Computed values

Compound, Space group, Theory, ⟨γ⟩_Wulff [J m⁻²], Wulff area fraction of the main facet family [%], Particle flatness (Wulff model), Elongation of the equilibrium crystal shape, Formation energy at a particle size of 5 nm [eV/atom]
Cs₂Ba₅Nb₆O₂₁, "R3̄m, No. 166", DFT (r2SCAN), 0.41, 67, 3.57, 1, -2.966